DFT results

formula  symmetry  theory  energy above hull [meV/atom]  cohesive energy [eV/atom]  states at Fermi level [per eV per atom]  unenhanced Sommerfeld coefficient [mJ/(mol K²)]  density [g/cm³]
LaNiCu2Al4  R-3m  DFT (r2SCAN)  101  4.27  0.36  6.80  5.36